We ran r2SCAN on hexagonal BaGeSi3O9 (space group P-6c2, #188) and found that its maximum phonon frequency is 1150 cm⁻¹, its average phonon frequency is 492 cm⁻¹, its Debye temperature θ_D from the average phonon frequency is 944 K, its maximum phonon gap is 134 cm⁻¹, its zero-point vibrational energy is 91.6 meV atom⁻¹ and its c_V(298 K) is 0.514 J g⁻¹ K⁻¹.